Simulation summary

K2GeH6 (space group Fm-3m), on the lattice of K2SiH6 by DFT-r2SCAN → lowest ω_opt(Γ) (< 0 if imaginary) 134.8 cm^-1